- tetragonal NbInO₄ (P4̄m2): MACE-MPA-0 (machine-learned potential) volume of the conventional unit cell (6 atoms) 69.95 Å³
- stannite SnMnCu₂S₄: PBEsol cell volume V (Z = 2) 315.2 Å³
- YCo(BO3)2 (C2): r2SCAN+U cell volume V (40 atoms) 423.2 Å³, volume per atom 10.58 Å³
- tetragonal Cu₄Ag (I4/m): PET-OMAD-S (machine-learned potential) unit cell volume (Z = 2) 124.3 Å³, volume per atom 12.43 Å³